Ag1 F6 Na2 Pd1 in P1 | r²SCAN | valence band edge splitting ΔE_v between spin channels 0.62 eV | energy of the other spin channel's band edge above the conduction band minimum 0.44 eV
C12H24MnN6O8 in P-1 | r2SCAN+rVV10 | valence band edge splitting ΔE_v between spin channels 1.43 eV | energy of the other spin channel's band edge above the conduction band minimum 0.04 eV